{"compound": "Rb4Y3PuSe8", "space_group": "R-3m, No. 166", "method": "r2SCAN+rVV10 shifted to the HSE06 gap", "computed onset above band gap [eV]": 0.25, "onset of direct absorption at 10 per μm [eV]": 3.90, "direct absorption at 589 nm [per μm]": 0.00, "efficiency of an ideal solar cell 0.5 μm thick by direct absorption [%]": 10.1}
{"compound": "AgMoAsO6", "space_group": "P-31c, No. 163", "method": "r2SCAN shifted to the HSE06 gap", "computed onset above band gap [eV]": 0.27, "onset of direct absorption at 10 per μm [eV]": 2.34, "direct absorption at 589 nm [per μm]": 7.4, "efficiency of an ideal solar cell 0.5 μm thick by direct absorption [%]": 22.4}
{"compound": "RbHgPuS3", "space_group": "Cmcm", "method": "r2SCAN+rVV10 shifted to the HSE06 gap", "computed onset above band gap [eV]": 0.15, "onset of direct absorption at 10 per μm [eV]": 2.49, "direct absorption at 589 nm [per μm]": 1.0, "efficiency of an ideal solar cell 0.5 μm thick by direct absorption [%]": 19.9}
{"compound": "C13H11Cl2CuN3OS", "space_group": "P-1", "method": "r2SCAN+rVV10 shifted to the HSE06 gap", "computed onset above band gap [eV]": 0.18, "onset of direct absorption at 10 per μm [eV]": 4.30, "direct absorption at 589 nm [per μm]": 0.00, "efficiency of an ideal solar cell 0.5 μm thick by direct absorption [%]": 13.1}